DFT results

* VW [Cmmm]: PBEsol+DMFT electronic specific-heat coefficient γ 5.288 mJ/(mol K²)
* Y₅Mg₄Ru [P4/mmm]: r2SCAN meta-GGA distance to the convex hull 22 meV atom⁻¹, cohesive energy 3.54 eV atom⁻¹, D(E_F) 0.78 per eV per atom, band-structure Sommerfeld coefficient γ_band 18.4 mJ/(mol K²), crystallographic density D_x 4.12 g/cm³
* WO₃ [P6₃/m]: a learned potential, harmonic, on a structure that the potential relaxed and DFT didn't upper-to-lower edge frequency ratio of the lowest phonon band gap (machine-learning potential, 1 if no gap) 1.04, E_ZP (ML potential) 77.1 meV atom⁻¹, vibrational entropy at 298 K by a learned potential 80.4 J/(mol K) [experiment: WO3 (P21/c): standard entropy 75.9 J/(mol K) (298 K)]
* CuMgRhO4 [Imma]: r2SCAN meta-GGA Cv (T = 50 K) 10.5 J/(mol K), Cv (T = 100 K) 41.3 J/(mol K), Cv (T = 200 K) 99.4 J/(mol K), Cv (T = 298 K) 131.6 J/(mol K), Cv (T = 600 K) 161.7 J/(mol K), Cv (T = 1000 K) 170.1 J/(mol K)
* NaSnP [P6₃mc]: r2SCAN+rVV10 Cv (T = 50 K) 26.1 J/(mol K), Cv (T = 100 K) 47.7 J/(mol K), Cv (T = 200 K) 64.8 J/(mol K), Cv (T = 298 K) 69.9 J/(mol K), Cv (T = 600 K) 73.5 J/(mol K), Cv (T = 1000 K) 74.4 J/(mol K)
* Pd₂In with gold occupying 3 out of 16 palladium sites: r2SCAN meta-GGA volume change on formation from the elements -11.3 %, formation energy -0.528 eV/atom, energy relative to the lowest-energy decomposition products -0.013 eV/atom
* LuAl [Pm3̄m]: r2SCAN meta-GGA mean linear thermal expansivity at 300 K 12.84 10⁻⁶/K, macroscopic Grüneisen parameter at 300 K 1.514, constant-pressure heat capacity at 300 K 48.16 J/(mol K), 298.15 K entropy 71.96 J/(mol K)
* Sc₃IrO₆ [R3̄]: r2SCAN meta-GGA Cv (T = 50 K) 18 J/(mol K), Cv (T = 100 K) 63 J/(mol K), Cv (T = 200 K) 144 J/(mol K), Cv (T = 298 K) 188 J/(mol K), Cv (T = 600 K) 231 J/(mol K), Cv (T = 1000 K) 242 J/(mol K)
* CaAgZn₂ [Cmcm]: r2SCAN meta-GGA distance to the convex hull 30 meV atom⁻¹, cohesive energy 2.22 eV atom⁻¹, D(E_F) 0.51 per eV per atom, band-structure Sommerfeld coefficient γ_band 4.80 mJ/(mol K²), crystallographic density D_x 5.87 g/cm³
* Ca₃SbCl₃ [Pm3̄m]: r2SCAN, harmonic, at constant volume harmonic heat capacity C_V at 298 K (r2SCAN) 168.0 J/(mol K)
* Pd₁₃Pb₉ intermetallic: r2SCAN meta-GGA volume change on formation from the elements -10.9 %, formation energy -598 kJ/mol, energy relative to the lowest-energy decomposition products 20.9 kJ/mol, E 61.1 GPa, bulk modulus (K) 105 GPa, isotropic shear modulus G 22 GPa
* CaMoO₃ [I4/mcm]: PBEsol+DMFT electronic specific-heat coefficient γ 9.335 mJ/(mol K²)
* ScNi5 [F-43m]: PBEsol+DMFT electronic specific-heat coefficient γ 34.950 mJ/(mol K²)
* MgNiSi₃ [Cmmm]: r2SCAN meta-GGA distance to the convex hull 71 meV atom⁻¹, cohesive energy 4.28 eV atom⁻¹, D(E_F) 0.22 per eV per atom, band-structure Sommerfeld coefficient γ_band 2.65 mJ/(mol K²), crystallographic density D_x 3.63 g/cm³
* LaCo₈P₅ [Pmmn]: r2SCAN meta-GGA distance to the convex hull 13 meV atom⁻¹, cohesive energy 4.83 eV atom⁻¹, D(E_F) 0.41 per eV per atom, band-structure Sommerfeld coefficient γ_band 13.4 mJ/(mol K²), crystallographic density D_x 7.41 g/cm³
* Mn6SbO12 [R-3]: r2SCAN+U lattice vibrational entropy at 50 K 15 J/(mol K), lattice vibrational entropy at 100 K 70 J/(mol K), lattice vibrational entropy at 200 K 213 J/(mol K), lattice vibrational entropy at 298 K 342 J/(mol K), lattice vibrational entropy at 600 K 627 J/(mol K), lattice vibrational entropy at 1000 K 859 J/(mol K)
* Y₂Cu₂O₂TeS [P4mm]: r2SCAN meta-GGA Cv (T = 50 K) 59.2 J/(mol K), Cv (T = 100 K) 111.2 J/(mol K), Cv (T = 200 K) 158.4 J/(mol K), Cv (T = 298 K) 177.6 J/(mol K), Cv (T = 600 K) 193.6 J/(mol K), Cv (T = 1000 K) 197.6 J/(mol K)
* Mn₃B₄ [Immm], (010)-plane biaxial strain: -1%: PBEsol+DMFT electronic specific-heat coefficient γ 58.177 mJ/(mol K²)
* PaHf2Se6 [C2/m]: r2SCAN+rVV10 distance to the convex hull 61 meV atom⁻¹, cohesive energy 5.56 eV atom⁻¹, D(E_F) 0.31 per eV per atom, band-structure Sommerfeld coefficient γ_band 6.66 mJ/(mol K²), crystallographic density D_x 7.19 g/cm³, ΔE_f with SOC -1.519 eV atom⁻¹
* Zn₄In₂Ga₅ [P1̄]: r2SCAN meta-GGA distance to the convex hull 72 meV atom⁻¹, cohesive energy 2.19 eV atom⁻¹, D(E_F) 0.32 per eV per atom, band-structure Sommerfeld coefficient γ_band 8.2 mJ/(mol K²), crystallographic density D_x 6.74 g/cm³
* Ta₂Te [C2/m]: r2SCAN meta-GGA distance to the convex hull 95 meV atom⁻¹, cohesive energy 6.24 eV atom⁻¹, D(E_F) 0.42 per eV per atom, band-structure Sommerfeld coefficient γ_band 3.00 mJ/(mol K²), crystallographic density D_x 13.15 g/cm³, ΔE_f with SOC -0.183 eV atom⁻¹
* LaGdPI₂ [P3m1]: r2SCAN+rVV10 distance to the convex hull 7 meV atom⁻¹, cohesive energy 4.77 eV atom⁻¹, D(E_F) 0.30 per eV per atom, band-structure Sommerfeld coefficient γ_band 3.55 mJ/(mol K²), crystallographic density D_x 5.81 g/cm³, ΔE_f with SOC -1.764 eV atom⁻¹
* olivine-type LiCoAsO₄: r2SCAN+U Cv (T = 50 K) 16.8 J/(mol K), Cv (T = 100 K) 53.9 J/(mol K), Cv (T = 200 K) 103.6 J/(mol K), Cv (T = 298 K) 130.2 J/(mol K), Cv (T = 600 K) 159.6 J/(mol K), Cv (T = 1000 K) 168.7 J/(mol K)
* delta-Al₃Ni₂ [P3̄m1], applied [11̄00]–[0001] shear of +0.75%: PBEsol+DMFT electronic specific-heat coefficient γ 3.355 mJ/(mol K²)
* LaScHfIr₂ [I4̄m2]: r2SCAN meta-GGA distance to the convex hull 46 meV atom⁻¹, cohesive energy 6.60 eV atom⁻¹, D(E_F) 0.72 per eV per atom, band-structure Sommerfeld coefficient γ_band 8.50 mJ/(mol K²), crystallographic density D_x 11.16 g/cm³, ΔE_f with SOC -0.884 eV atom⁻¹
* Sc₃MnNi₈ [R3m]: r2SCAN meta-GGA distance to the convex hull 0.0 meV atom⁻¹, cohesive energy 4.81 eV atom⁻¹, D(E_F) 0.61 per eV per atom, band-structure Sommerfeld coefficient γ_band 17.2 mJ/(mol K²), crystallographic density D_x 6.99 g/cm³
* C14 Laves phase ThMn₂ [P6₃/mmc]: r2SCAN meta-GGA distance to the convex hull 8 meV atom⁻¹, cohesive energy 4.15 eV atom⁻¹, D(E_F) 0.90 per eV per atom, band-structure Sommerfeld coefficient γ_band 6.36 mJ/(mol K²), crystallographic density D_x 9.25 g/cm³, ΔE_f with SOC -0.032 eV atom⁻¹
* Sc₃CoCu₂ [Cmmm], (010) face, film thickness 6.7 Å: PBEsol+DMFT electronic specific-heat coefficient γ 10.308 mJ/(mol K²)
* TiV₂Te₆ [C2/m]: r2SCAN+rVV10 distance to the convex hull 67 meV atom⁻¹, cohesive energy 3.89 eV atom⁻¹, D(E_F) 0.44 per eV per atom, band-structure Sommerfeld coefficient γ_band 9.36 mJ/(mol K²), crystallographic density D_x 6.43 g/cm³, ΔE_f with SOC -0.573 eV atom⁻¹
* LaScRu2O6 [R3]: PBEsol+DMFT electronic specific-heat coefficient γ 74.96 mJ/(mol K²)
* TaIr2Zn [I4/mmm]: r2SCAN meta-GGA distance to the convex hull 0.0 meV atom⁻¹, cohesive energy 6.56 eV atom⁻¹, D(E_F) 0.25 per eV per atom, band-structure Sommerfeld coefficient γ_band 2.40 mJ/(mol K²), crystallographic density D_x 17.67 g/cm³, ΔE_f with SOC -0.633 eV atom⁻¹
* Sc₆Mo₇ [R3̄m]: r2SCAN meta-GGA distance to the convex hull 99 meV atom⁻¹, cohesive energy 4.79 eV atom⁻¹, D(E_F) 1.14 per eV per atom, band-structure Sommerfeld coefficient γ_band 35.1 mJ/(mol K²), crystallographic density D_x 6.34 g/cm³